DFT results

Crystal; Symmetry; Theory; Result
CuMoO3F2; P21/m; DFT (r2SCAN); "modulus of rigidity 42.1 GPa; elastic modulus (E) 107 GPa; Poisson's ratio (μ) 0.27; ρ_calc 4.60 g/cm^3; modulus of hydrostatic compression 72.0 GPa; universal anisotropy 2.3"
TmTl3; Pm-3m; DFT (r2SCAN); "ε2 at 3 eV excluding the intraband (Drude) term 9.3; ε2 at 5 eV excluding the intraband (Drude) term 5.2"